Computed values

Task: estimate the r²SCAN+rVV10 result for triclinic C₃₂H₁₆GeI₂N₈ [No. 2].
Answer: first-neighbor distance r(C–H) 1.08 angstrom, first-neighbor distance r(C–N) 1.32 angstrom, shortest C–C distance 1.39 angstrom, first-neighbor distance r(Ge–N) 1.96 angstrom and first-neighbor distance r(Ge–I) 2.70 angstrom

Q: What does DFT-r2SCAN give for tetragonal RhSrGe₃(101) surface [No. 107] (terminated by a half-occupied layer of Sr, with Ge and Rh beneath and, on the other side, terminated by a half-occupied layer of Sr, with Ge and Ge beneath)?
A: The surface energy averaged over both terminations is 1.01 J m⁻² and the mean direction-averaged surface stress (tensile positive) is 1.4 N/m.